First-principles data

With DFT-r2SCAN, we obtain for hexagonal Ga1 Ir1 La1 (P6₃/mmc) a density of electronic states at ε_F of 0.65 per eV per atom.